Computed values

RbVS2 in R-3m by PBEsol → unit cell volume (hexagonal axes, 12 atoms) 250.9 Å³
FrKTiCl6 in F-43m by PET-MAD-S 1.6 (machine-learned potential) → unit cell volume (Z = 4) 1040 Å³
SnSi in F-43m by r²SCAN → unit cell volume (8 atoms) 217.8 Å³
CuAl2S4 in R3m by PBE+D3(BJ) → unit cell volume (hexagonal axes, 21 atoms) 385.9 Å³
Li2AuGe in F-43m by MACE-MPA-0 (machine-learned potential) → unit cell volume (Z = 4) 244.6 Å³
Ti3Co8Al in P3m1 by r²SCAN (remark: doubtful) → unit cell volume (Z = 1) 147.8 Å³, volume per atom 12.32 Å³
Ca3GeO in Imma by r²SCAN → unit cell volume (Z = 4) 417.0 Å³
RbBrF2 in R-3m by r²SCAN → unit cell volume (hexagonal axes) 323.0 Å³, number of formula units Z 3